Simulation summary

formula & symmetry & case & theory & remark & result \\
\hline
Fe7C3 & P63mc & - & r²SCAN & - & Fe-3d N(EF) per eV per Fe atom 0.57; C-2p N(EF) per eV per C atom 0.12 \\
NbCa₅O₆ & C2/m, No. 12 & -1.2% uniaxial strain along [100] & r²SCAN & - & lowest zone-center optical phonon frequency (negative if imaginary) 126.9 cm⁻¹ \\
Pd₂NiSb₂ & Ibam, No. 72 & - & r²SCAN & - & Sb 5p electron count per atom (filled states) 3.3; band center ε_5p − EF of occupied Sb states -3.85 eV \\
IrNiKCl₆ & P312, No. 149 & - & HSE & - & calculated Eg (direct) 3.67 eV; calculated E_gap with SO coupling 3.40 eV \\
YAg2SbS4 & P2/m & holes & r²SCAN+SOC & The undoped crystal's own electrons and holes change the coefficient by 10 μV/K or more up to 10¹⁸ per cm³ at 600 K and up to 10¹⁹ at 900 K, and the second set's often at heavier doping and lower temperature too. Those values hang on the gap, and on giving electrons and holes the same relaxation time. r2SCAN usually makes a gap too narrow. HSE06 gives these bands a gap of 0.79 eV & highest power factor normalised by the relaxation time at 300 K 22 ×10¹⁰ W/(m K² s); highest power factor normalised by the relaxation time at 600 K 59 ×10¹⁰ W/(m K² s); highest power factor normalised by the relaxation time at 900 K 89 ×10¹⁰ W/(m K² s) \\
LiEu2(CN2)Br3 & Fd-3m & - & r²SCAN & - & asymmetry parameter η of the Br EFG tensor 0.11; abs(CQ) for Br 23.3 MHz; highest Br NQR frequency 11.7 MHz \\
CdAgCe & P6₃/mmc, No. 194 & - & r²SCAN & - & elastic shear modulus 28 GPa; modulus of elasticity in tension 71 GPa \\
C10H17Cl3CuN4O & P-1 & - & r²SCAN+rVV10 & - & spacing between the uppermost valence band and the next one of like spin 0.29 eV \\
ZnRhY & Pnma, No. 62 & - & r²SCAN & - & bulk modulus B0 110 GPa \\
GeB₂F₈ & C2, No. 5 & - & r²SCAN+rVV10 shifted to the HSE06 gap & - & long-wavelength index of refraction 1.50; high-frequency dielectric constant 2.24; real refractive index (589 nm) 1.51; long-wavelength refractive-index anisotropy 0.036; birefringence at 589 nm 0.039; Abbe number Vd 59 \\
Hf₂SiAs₃ & P4̄m2, No. 115 & - & SevenNet-0 (machine-learned potential) & - & volume per atom 18.4 Å3/atom \\
C₇Si₉ & R3m, No. 160 & - & SG4 & - & density of electronic states g(E) within roughly 0.4 eV on either side of the Fermi level 0.229 states/eV per atom \\